When tetragonal TlCu4S3 in No. 123 is calculated with r²SCAN, the magnetic moment is 0.00 μB per atom.
When rhombohedral Li2TaNbO6 in No. 148 is calculated with PBE, the effective mass of electrons is 0.64 m_0.